DFT results

When hexagonal Laves phase Fe2Ta is calculated with r2SCAN, the volume of the conventional unit cell is 161.4 Å³ and the number of formula units Z is 4. When ZnPd5I [P4/mmm, tetragonal] is calculated with r2SCAN, the conventional cell volume (7 atoms) is 123.3 Å³. We ran PBEsol on GaInO3 [R3c, rhombohedral] and found that its unit cell volume (hexagonal axes, Z = 6) is 331.8 Å³ and its volume per atom is 11.06 Å³. We ran HSE12 on SrBaSi [F-43m, cubic] and found that its unit cell volume (12 atoms) is 479.8 Å³ and its volume per atom is 39.99 Å³. When ZnCdSSe [R3m, rhombohedral] is calculated with Stillinger-Weber (force field), the volume of the conventional unit cell (hexagonal axes, 12 atoms) is 285.9 Å³ and the volume per atom is 23.82 Å³. When Sr18PdTi6Ge2O36 [Fmmm] is calculated with r2SCAN, the conventional cell volume (Z = 4) is 3399 Å³ and the volume per atom is 13.49 Å³. We ran r2SCAN on MoSr3Te5 [Pma2, orthorhombic] and found that its cell volume V is 1247 Å³ and its number of atoms in the cell is 36. When LaTeSe2O [P4/nmm, tetragonal] is calculated with MACE-MPA-0 (machine-learned potential), the volume of the unit cell is 240.8 Å³, the number of formula units Z is 2 and the volume per atom is 24.08 Å³.